Simulation summary

Crystal, Space group, Theory, Result
GaSn2N, P63/mmc, GGA-PBE, cell volume V 157.8 Å³; number of atoms in the cell 8
Lu2SbBi, R-3m, GGA-PBEsol, "cell volume (hexagonal axes, Z = 3) 334.2 Å³"
hexagonal lanthanum chloride, -, PET-OMat-S (machine-learned potential), unit cell volume 218.4 Å³; number of formula units Z 2
TaZrNb2W2, Pmma, MACE-MPA-0 (machine-learned potential), unit-cell volume 225.1 Å³; number of formula units Z 2